DFT results

CuRuTi2 (P4/mmm, no. 123) was studied in DFT (r2SCAN), where its ε′(633 nm) equals 6.8 and its imaginary part of the relative permittivity at 633 nm equals 21.
GaCo4 (I4/m, no. 87) (-2.4% biaxial strain in the (001) plane) was studied in DFT (r2SCAN) (remark: doubtful), where its V/N equals 11.2 Å³ per atom.
Ca2Sr3BaO6 (C2/m, no. 12) was studied in DFT (r2SCAN), where its V/N equals 16.8 Å³ per atom.
Within hybrid DFT (HSE06), F on O's site next to Y on Al's site in α-Al2O3 (R-3c) (remark: some electrons of F_O–Y_Al(-2) may be the host's own) is found to have a total magnetization for charge state q = -2 of 1 μB.